PET-MAD-S 1.6 (machine-learned potential) predicts that Cd3Zn5S5Se3 (space group Cm) has a unit cell volume of 729.4 Å³ and a number of formula units Z of 2.
r2SCAN+rVV10 gives Ca3GaSb3 (space group Pnma) a unit cell volume (28 atoms) of 815.6 Å³ and a volume per atom of 29.13 Å³.
r²SCAN gives orthorhombic perovskite BaO3Pb a volume of the conventional unit cell (20 atoms) of 317.0 Å³.
r²SCAN gives Ca2CdN2 (space group I4/mmm) a unit cell volume of 171.3 Å³, a number of atoms in the cell of 10 and a volume per atom of 17.13 Å³.
r2SCAN+rVV10 gives GaO8Se2Tl (space group P321) a volume of the conventional unit cell of 178.1 Å³, a number of formula units Z of 1 and a volume per atom of 14.84 Å³.
r2SCAN+rVV10 predicts that Se2Si3TeZr3 (space group P4/nmm) has a unit cell volume (18 atoms) of 356.9 Å³.
GFN1-xTB (tight binding) gives Ga4N3P (space group R3m) a volume of the unit cell (hexagonal axes) of 372.3 Å³, a number of atoms in the cell of 24 and a volume per atom of 15.51 Å³.
GGA-PBEsol predicts that CdO3Sn (space group Pca21) has a unit cell volume of 249.0 Å³, a number of atoms in the cell of 20 and a volume per atom of 12.45 Å³.
GGA-PBEsol gives RuWO5 (space group I4mm) a cell volume V of 235.2 Å³ and a number of atoms in the cell of 14.
GGA-PBEsol predicts that Br4HgK2 (space group C2/m) has a conventional cell volume of 462.8 Å³ and a number of atoms in the cell of 14.
r2SCAN+rVV10 predicts that As4Si3 (space group I-42m) has a unit cell volume of 301.7 Å³ and a number of formula units Z of 2.
GFN1-xTB (tight binding) predicts that In3Ga2AsN6 (space group P3m1) has a volume of the unit cell (Z = 1) of 181.5 Å³ and a volume per atom of 15.13 Å³.
PBEsol+D3(BJ) gives BaSrAuBi (space group F-43m) a volume of the conventional unit cell of 494.0 Å³, a number of atoms in the cell of 16 and a volume per atom of 30.88 Å³.
r²SCAN predicts that GeTe4Zr (space group Cmc21) has a conventional cell volume (Z = 4) of 754.8 Å³.
GGA-PBE predicts that Mo3Fe3Ge2 (space group Pmmm) has a volume of the unit cell of 110.9 Å³ and a number of atoms in the cell of 8.
GGA-PBEsol gives AuIn (space group P21/m) a conventional cell volume of 81.88 Å³, a number of atoms in the cell of 4 and a volume per atom of 20.47 Å³.
PET-OMat-S (machine-learned potential) gives C2NbSi (space group R3m) a unit cell volume (hexagonal axes) of 149.7 Å³ and a number of formula units Z of 3.
optB86b-vdW predicts that GaInMg5 (space group P4/mmm) has a cell volume of 157.8 Å³, a number of formula units Z of 1 and a volume per atom of 22.54 Å³.
r²SCAN gives Ni2ScSi2 (space group I4/mmm) a cell volume V (10 atoms) of 137.1 Å³.
r2SCAN+rVV10 predicts that BaN2Ti (space group P4/nmm) has a unit-cell volume of 126.2 Å³ and a number of atoms in the cell of 8.
GGA-PBEsol predicts that YSc5WO12 (space group P1) has a volume of the conventional unit cell of 219.4 Å³ and a number of atoms in the cell of 19.
PET-MAD-S 1.6 (machine-learned potential) gives C3Ge4PbSi6 (space group R3m) a cell volume (hexagonal axes) of 736.9 Å³, a number of formula units Z of 3 and a volume per atom of 17.54 Å³.
GGA-PBEsol gives Si2VW (space group P-6m2) a unit cell volume of 55.24 Å³, a number of atoms in the cell of 4 and a volume per atom of 13.81 Å³.
r²SCAN gives CePt2Si (space group Cmcm) a unit cell volume (Z = 4) of 312.0 Å³.
r²SCAN predicts that Be2HgZn2Se5 (space group R3m) has a volume of the unit cell (hexagonal axes, 30 atoms) of 651.7 Å³ and a volume per atom of 21.72 Å³.
r²SCAN gives O4WZn2 (space group Imm2) a unit cell volume (28 atoms) of 309.7 Å³.
vdW-DF-cx gives rock-salt InSb a cell volume (8 atoms) of 225.9 Å³.
PET-OMAD-S (machine-learned potential) gives KSbSn (space group P63mc) a volume of the conventional unit cell of 213.4 Å³ and a number of formula units Z of 2.
SevenNet-l3i5 (machine-learned potential) gives CaLaScO4 (space group I4mm) a cell volume of 213.7 Å³ and a number of formula units Z of 2.
r2SCAN+rVV10 gives Cu3PTe4 (space group I-42m) a volume of the unit cell (Z = 2) of 403.4 Å³.
vdW-DF-cx gives LaMgMoO6Rb (space group F-43m) a conventional cell volume (40 atoms) of 501.7 Å³ and a volume per atom of 12.54 Å³.
AM05 predicts that SrPt3B (space group P4mm) has a cell volume V of 80.62 Å³ and a number of atoms in the cell of 5.